When the O vacancy (V_O) in RbZn₂(BO₃)Cl₂ (#155) (optimal growth conditions for forming the defect) is calculated with r²SCAN with HSE06 band edges (remark: further charges may be stable), the formation energy with Fermi level in mid gap is 2.09 eV.
We ran DFT-r2SCAN on BiInSe₃ (#160) and found that its Frohlich binding (hole) is 25 meV and its Frohlich binding (electron) is 12 meV.